Within r2SCAN+rVV10, vanadium(IV) sulfide in R-3m is found to have a modulus of the sulfur nuclear quadrupole coupling e²Qq/h of 7.11 MHz and a highest-frequency S NQR line of 3.55 MHz.